DFT results

With r2SCAN, we obtain for K2HgSn in Cmcm, No. 63 a formation energy per atom of -0.33 eV/atom.
With r2SCAN, we obtain for CaMgAl in Imma, No. 74 a NN Mg–Al separation of 2.95 Å and a NN Ca–Al separation of 3.41 Å.